First-principles data

When R-3c NaNO3(0001) on P63/mmc MoSe2(0001) is calculated with r²SCAN+rVV10, the work of separation per unit area is 0.181 J m⁻², the shortest interfacial contact distance is 3.11 Å and the interface dipole Δ is -0.101 eV.
We ran r²SCAN+rVV10 on a film of LaCuO3(11-20) (R-3c) on MoB(001) (I41/amd) and found that its work of separation per unit area is 2.97 J m⁻², its shortest interfacial contact distance is 1.38 Å and its contact potential difference V_CPD is 1.14 eV.